Computed values

La2Mo3O12 in P-421m by r2SCAN -> energy above the convex hull 16 meV per atom, crystal binding energy relative to isolated atoms 6.18 eV per atom, calculated density 3.90 g/cm3 [experiment: La2Mo3O12 (C2/c): density 4.77 g/cm³ (289 K)]
SrLaNpO6 (strontium lanthanum neptunium oxide) in P-31c by r2SCAN -> energy above the convex hull 129 meV per atom, crystal binding energy relative to isolated atoms 6.12 eV per atom, calculated density 6.32 g/cm3, spin-orbit-corrected formation energy per atom -3.156 eV per atom
RbSrUO4 (rubidium strontium uranium oxide) in I4mm by r2SCAN+U -> energy above the convex hull 60 meV per atom, calculated density 6.30 g/cm3
Rb2DyTmSe4 (rubidium dysprosium thulium selenide) in P2/m by r2SCAN+rVV10 (remark: 4f levels left out) -> energy above the convex hull 1 meV per atom, calculated density 5.74 g/cm3
LuScS2Cl2 in Pmm2 by r2SCAN+rVV10 -> energy above the convex hull 13 meV per atom, crystal binding energy relative to isolated atoms 5.33 eV per atom, calculated density 4.08 g/cm3
CaSn3Se4 (calcium tin selenide) in Pm by r2SCAN+rVV10 -> energy above the convex hull 43 meV per atom, crystal binding energy relative to isolated atoms 3.83 eV per atom, calculated density 5.50 g/cm3, spin-orbit-corrected formation energy per atom -0.892 eV per atom
Li4P4O8N4H4·4H2O in P-1 by r2SCAN -> energy above the convex hull 64 meV per atom, crystal binding energy relative to isolated atoms 4.30 eV per atom, calculated density 1.99 g/cm3
Na3Sc2TiS6 in C2/m by r2SCAN -> energy above the convex hull 13 meV per atom, crystal binding energy relative to isolated atoms 4.67 eV per atom, calculated density 2.81 g/cm3
K2In2SnSe6 (potassium indium tin selenide) in C2/m by r2SCAN+rVV10 -> energy above the convex hull 26 meV per atom, crystal binding energy relative to isolated atoms 3.34 eV per atom, calculated density 4.74 g/cm3, spin-orbit-corrected formation energy per atom -0.900 eV per atom
CuCoTeO6 in Pc by r2SCAN+U -> energy above the convex hull 11 meV per atom, calculated density 6.40 g/cm3, spin-orbit-corrected formation energy per atom -1.016 eV per atom
La4Co3RuO12 (lanthanum cobalt ruthenium oxide) in P-1 by r2SCAN+U -> energy above the convex hull 0.0 meV per atom, calculated density 7.01 g/cm3
CdGeN2 in I-42d by r2SCAN -> energy above the convex hull 10 meV per atom, crystal binding energy relative to isolated atoms 3.73 eV per atom, calculated density 6.78 g/cm3
MnTi(PO4)2 in R3 by r2SCAN+U -> energy above the convex hull 14 meV per atom, calculated density 3.25 g/cm3
rhombohedral cobalt hexafluorozirconate by r2SCAN+U -> energy above the convex hull 21 meV per atom, calculated density 3.63 g/cm3
C8H9NO2 in P21/c by r2SCAN+rVV10 -> energy above the convex hull 250 meV per atom, crystal binding energy relative to isolated atoms 4.84 eV per atom, calculated density 1.47 g/cm3
Rb2NaNpCl6 (rubidium sodium neptunium chloride) in P21/c by r2SCAN+U -> energy above the convex hull 22 meV per atom, calculated density 3.43 g/cm3